Crystal; Space group; Theory; Volume [Å³/atom]
Bi3SbO4F4; #8; rVV10; 15.2
Sc29Ta8Ag38Al5; #121; r2SCAN; 19.1
Y2Cu5Bi; #166; r2SCAN; 19.1
ordered NbS0.5Se1.5; #156; LDA; 20.1